DFT results

r²SCAN+SOC gives L12-ordered Pt3Cu a cell volume V (4 atoms) of 57.63 Å³ and a volume per atom of 14.41 Å³. GGA-PBEsol gives NbIr in No. 51 a volume of the unit cell (Z = 2) of 62.59 Å³. r²SCAN+rVV10 predicts that TaPtTe4 in No. 10 has a unit cell volume (6 atoms) of 165.9 Å³. optB88-vdW predicts that MgGeSbAsO8 in No. 8 has a cell volume V (24 atoms) of 290.0 Å³. rev-vdW-DF2 gives PbSnO2 in P4mm a volume of the conventional unit cell (4 atoms) of 75.90 Å³. GGA-PBEsol predicts that Cs2RhI5 in No. 123 has a unit cell volume (8 atoms) of 343.6 Å³. MACE-MPA-0 (machine-learned potential) predicts that Hf2CB in No. 166 has a unit-cell volume (hexagonal axes, Z = 3) of 160.7 Å³. GGA-PBEsol predicts that LiISe3 in P63 has a cell volume V (10 atoms) of 389.0 Å³. DFT-LDA predicts that AgSnBi in No. 166 has a volume of the unit cell (hexagonal axes, 18 atoms) of 497.0 Å³ and a volume per atom of 27.61 Å³. r²SCAN gives Ba3Ho4O9 in P-6 a cell volume V of 274.7 Å³ and a number of formula units Z of 1. r²SCAN gives CsCl-type TiOs a volume of the conventional unit cell of 29.24 Å³ and a number of atoms in the cell of 2. r²SCAN gives NaBa2Fe3O7 in No. 146 a volume of the unit cell (hexagonal axes, 39 atoms) of 630.2 Å³. mBEEF predicts that AgAcPH in No. 129 has a unit cell volume (Z = 2) of 151.4 Å³. WC gives V2O5 in I4/mmm a volume of the unit cell (14 atoms) of 213.7 Å³ and a volume per atom of 15.27 Å³. HISS gives NiPtAu8 in No. 83 a volume of the unit cell of 165.2 Å³, a number of atoms in the cell of 10 and a volume per atom of 16.52 Å³. GGA-PBEsol gives ordered Ta0.5Nb0.5Co2 in No. 36 a unit cell volume (24 atoms) of 293.3 Å³.